Crystal & Symmetry & System & Theory & Result \\
\hline
monoclinic KLiCdO₂ & C2/m & - & PBEsol & lowest optical phonon at the zone centre (negative if imaginary) 52.72 cm⁻¹; mean electronic relative permittivity 3.856; long-wavelength refractive index (mean over directions) 1.964 \\
cubic MgSc₂Zn & Fm3̄m & - & BLYP & lowest optical phonon at the zone centre (negative if imaginary) 113.5 cm⁻¹ \\
rhombohedral NaLi₂SbBr₆ & R3̄ & - & r²SCAN+D3(BJ)-ATM & lowest optical phonon at the zone centre (negative if imaginary) 51.67 cm⁻¹; mean electronic relative permittivity 3.763; long-wavelength refractive index (mean over directions) 1.940; birefringence (extraordinary less ordinary index) -0.178 \\
cubic Ag₃SO₄F & P4̄3m & under 16 GPa pressure & HSE06 & lowest optical phonon at the zone centre (negative if imaginary) -55.39 cm⁻¹ \\
triclinic Sr₂Ga₂Si₂PN₅ & P1 & - & PBEsol & lowest optical phonon at the zone centre (negative if imaginary) 95.01 cm⁻¹; mean electronic relative permittivity 6.329; long-wavelength refractive index (mean over directions) 2.516 \\
rhombohedral Hg₄Cd₃Se₂Te₅ & R3m & - & BEEF-vdW & lowest optical phonon at the zone centre (negative if imaginary) 13.14 cm⁻¹ \\
tetragonal MgCdS₂ & P4/mmm & - & r²SCAN & lowest optical phonon at the zone centre (negative if imaginary) 86.28 cm⁻¹ \\
tetragonal IrNiCu & I4mm & under 5 GPa pressure & r²SCAN & lowest optical phonon at the zone centre (negative if imaginary) 146.7 cm⁻¹ \\